Computed values

Crystal & Space group & Functional & Result \\
\hline
NiV4S8 & No. 194 & r2SCAN meta-GGA & unit cell volume (Z = 2) 423.3 Å³ \\
Sr2BN2F & Pnma & r2SCAN meta-GGA & conventional cell volume 393.1 Å³; number of atoms in the cell 24; volume per atom 16.38 Å³ \\
LiLa2AgO2S2 & No. 115 & HSE06 hybrid DFT & volume of the conventional unit cell (8 atoms) 145.5 Å³; volume per atom 18.18 Å³ \\
Rh2Ga2Ge & No. 164 & SG4 & volume of the conventional unit cell (5 atoms) 76.87 Å³ \\